[PBEsol] Pd₂SrSi₂ (I4/mmm, #139): unit cell volume = 180.9 Å³, number of atoms in the cell = 10, volume per atom = 18.09 Å³
[r2SCAN+D4] Zr₂AsTe₂ (R3̄m, #166): unit cell volume (hexagonal axes, Z = 3) = 397.5 Å³
[HSE06] CuRbF₄ (I4/mcm, #140): unit cell volume = 353.8 Å³, number of atoms in the cell = 24
[r²SCAN] TiTaC2 (I41/amd): unit cell volume = 170.2 Å³, number of atoms in the cell = 16
[MACE-MPA-0 (machine-learned potential)] NiPt₂W (I4/mmm, #139): unit cell volume (Z = 2) = 115.5 Å³
[r2SCAN+rVV10] ScBiS₃ (Pnma, #62): unit cell volume (Z = 4) = 444.8 Å³
[MACE-MPA-0 (machine-learned potential)] NbTiGe₄ (Amm2, #38): unit cell volume (Z = 2) = 195.7 Å³
[PBEsol] β-CuPd: unit cell volume (2 atoms) = 25.96 Å³, volume per atom = 12.98 Å³